{"formula": "Ag3CuPd2Sn2", "sg": "Amm2", "xc": "HSE06 hybrid DFT", "computed Eg [eV]": 0.0}
{"formula": "InGa3As4", "sg": "P-43m", "case": "interstitial H, in the growth that favours it most", "xc": "r2SCAN+rVV10 with HSE06 band edges", "defect formation energy with EF halfway between the VBM and CBM [eV]": 1.92}